First-principles data

MAX-phase Mo2GaC, point defect V(Mo) (q = 0), Mo-rich chemical potentials; r²SCAN; formation energy of the unrelaxed defect: 1.52 eV; change in total magnetic moment: 0.0 μ_B
hexagonal SrScSi4N7 (No. 186), point defect V(Sr) (q = 0), Sr-rich chemical potentials; r²SCAN; formation energy of the unrelaxed defect: 7.97 eV; change in total magnetic moment: 0.0 μ_B
tetragonal Ti2CN (No. 123), point defect V(C) (q = 0), C-rich chemical potentials; r²SCAN; formation energy of the unrelaxed defect: 1.44 eV; change in total magnetic moment: 0.0 μ_B
tetragonal ordered AlSb0.5As0.5 (No. 115), point defect V(Al) (q = 0), Al-rich chemical potentials; r2SCAN+rVV10; formation energy of the unrelaxed defect: 3.91 eV
CuCrSe2 (R3m), neutral Cr vacancy, Cr-rich; r²SCAN; formation energy of the unrelaxed defect: 2.71 eV
orthorhombic dinickel silicide, point defect V(Si) (q = 0), Si-rich chemical potentials; r²SCAN; formation energy of the unrelaxed defect: 2.30 eV; change in total magnetic moment: 0.0 μ_B
orthorhombic YCdInS4 (No. 74), point defect V(Y) (q = 0), Y-rich chemical potentials; r²SCAN; formation energy of the unrelaxed defect: 10.54 eV; change in total magnetic moment: 1 μ_B
Mg3ZnSe4 (P-43m), neutral Se vacancy, Se-rich; r2SCAN+rVV10; formation energy of the unrelaxed defect: 4.78 eV; change in total magnetic moment: 0.0 μ_B
cubic ordered Mg0.75Zn0.25S (No. 215), point defect V(Zn) (q = 0), Zn-rich chemical potentials; r²SCAN; formation energy of the unrelaxed defect: 5.41 eV; change in total magnetic moment: 2 μ_B
Bi2O3 (P-421c), neutral O vacancy, site 4d at 0 0.5 0.4, O-rich; r²SCAN; formation energy of the unrelaxed defect: 3.50 eV; change in total magnetic moment: 0.0 μ_B
monoclinic niobium diarsenide (No. 12), point defect V(Nb) (q = 0), Nb-rich chemical potentials; r²SCAN; formation energy of the unrelaxed defect: 4.99 eV; change in total magnetic moment: 0.0 μ_B
monoclinic Ba6Ag3Au (No. 11), point defect V(Ag) (q = 0), lattice site 2e, (x, y, z) = (0.81, 0.25, 0.47), at the Ag-rich chemical potential; r²SCAN; formation energy of the unrelaxed defect: 0.53 eV; change in total magnetic moment: 0.3 μ_B
tetragonal Fe4Al3 (No. 139), point defect V(Al) (q = 0), lattice site 4e, (x, y, z) = (0, 0, 0.29), at the Al-rich chemical potential; r²SCAN; formation energy of the unrelaxed defect: 2.31 eV; change in total magnetic moment: 1 μ_B
BaAu2S2 (I41/amd), neutral Ba vacancy, Ba-rich; r2SCAN+rVV10; formation energy of the unrelaxed defect: 7.30 eV; change in total magnetic moment: 0.0 μ_B
orthorhombic YIrGe2 (No. 71), point defect V(Ge) (q = 0), 4i site at (0, 0, 0.42), Ge-rich conditions; r²SCAN; formation energy of the unrelaxed defect: 2.65 eV; change in total magnetic moment: 0.0 μ_B
orthorhombic RuIr3O8 (No. 71), point defect V(O) (q = 0), O-rich chemical potentials, position 4j, (x, y, z) = (0.5, 0, 0.31); r²SCAN; formation energy of the unrelaxed defect: 4.09 eV; change in total magnetic moment: -0.7 μ_B